Simulation summary

crystal; symmetry; method; remark; result
WSi; P-6m2; optB88-vdW; -; "conventional cell volume 30.39 Å³; number of atoms in the cell 2; volume per atom 15.20 Å³"
rocksalt SSr; -; DFT-r2SCAN; -; "conventional cell volume (8 atoms) 221.1 Å³; volume per atom 27.63 Å³"
ordered InAs0.25P0.75; No. 8; DFT-PBEsol; -; "conventional cell volume 416.8 Å³; number of atoms in the cell 16"
Ca3Gd4O9; No. 146; DFT-r2SCAN; -; conventional cell volume (hexagonal axes, Z = 3) 751.2 Å³
Li2Sr2CTe; Pmn21; MACE-MPA-0 (machine-learned potential); doubtful: it relaxed to a cell whose proportions differ from the given one's by over 8%; conventional cell volume (12 atoms) 284.5 Å³
HfN2Ti; No. 59; rev-vdW-DF2; -; "conventional cell volume 84.87 Å³; number of formula units Z 2"
Nb2O15Sr5Ta2; No. 164; DFT-PBEsol; -; "conventional cell volume 315.3 Å³; number of atoms in the cell 24"
ordered Hf0.25Ti0.75P; No. 156; DFT-r2SCAN; -; "conventional cell volume 129.0 Å³; number of atoms in the cell 8; volume per atom 16.12 Å³"
K2Pd3S6Th; No. 69; r²SCAN+rVV10; -; "conventional cell volume (96 atoms) 2313 Å³; volume per atom 24.09 Å³"
S4SnZr; No. 115; DFT-PBEsol; -; conventional cell volume (6 atoms) 126.2 Å³
AlO3Sm perovskite; -; revTPSS; -; conventional cell volume (20 atoms) 209.6 Å³
NiP8; C2/m; r²SCAN+rVV10; -; "conventional cell volume (18 atoms) 317.7 Å³; volume per atom 17.65 Å³"
Br12OsSe2; No. 12; r²SCAN+rVV10; -; "conventional cell volume 914.3 Å³; number of atoms in the cell 30"
Ga2O2Sn5Zr; No. 38; r²SCAN+D3(BJ)-ATM; -; "conventional cell volume 405.7 Å³; number of formula units Z 2"
Sc2InGaN4; Pm; DFT-HSE06; -; "conventional cell volume 111.3 Å³; number of formula units Z 1"
filled skutterudite As12LaRu4; No. 204; DFT-r2SCAN; -; conventional cell volume (34 atoms) 624.2 Å³
CuFePt2; No. 123; MACE-MPA-0 (machine-learned potential); not the ground state; conventional cell volume (4 atoms) 55.99 Å³
CsNbO6Te; No. 74; DFT-r2SCAN; -; conventional cell volume (Z = 4) 552.2 Å³
MgCr(CO3)2; C2; r²SCAN+U+rVV10; -; conventional cell volume (Z = 4) 385.2 Å³
AuNi; No. 221; r²SCAN+rVV10; -; "conventional cell volume 27.40 Å³; number of formula units Z 1; volume per atom 13.70 Å³"
N2TiY; No. 166; DFT-r2SCAN; -; conventional cell volume (hexagonal axes, Z = 3) 140.7 Å³
Cd4ZnTe5; I-4m2; PET-OMat-S+D3(BJ) (machine-learned potential); -; "conventional cell volume 666.5 Å³; number of formula units Z 2"
O2Ti; No. 180; DFT-PBE; -; conventional cell volume (9 atoms) 181.5 Å³
CaEu4N3; No. 166; DFT-r2SCAN; -; "conventional cell volume (hexagonal axes) 529.7 Å³; number of formula units Z 3"
NbO5V; No. 11; CHGNet 0.3.0+D3(BJ) (machine-learned potential); -; "conventional cell volume (Z = 2) 164.4 Å³; volume per atom 11.75 Å³"
BeZnS2; P-4m2; DFT-PBEsol; -; "conventional cell volume 66.18 Å³; number of formula units Z 1; volume per atom 16.55 Å³"
MgNi2Zn; No. 225; DFT-PBEsol; -; "conventional cell volume 197.6 Å³; number of formula units Z 4"
Y2Sc6AlGaN10; C2; DFT-PBEsol; -; "conventional cell volume 458.7 Å³; number of atoms in the cell 40"
Hf4CoNi3Si4; Pmm2; r²SCAN+rVV10; -; "conventional cell volume 193.0 Å³; number of formula units Z 1"
In3O4V; No. 44; DFT-PBEsol; -; "conventional cell volume 286.4 Å³; number of formula units Z 2"
YPo; P63/mmc; DFT-PBEsol; -; "conventional cell volume 122.6 Å³; number of formula units Z 2; volume per atom 30.64 Å³"
Cs4O7P2; No. 5; DFT-r2SCAN; -; "conventional cell volume 528.6 Å³; number of formula units Z 2"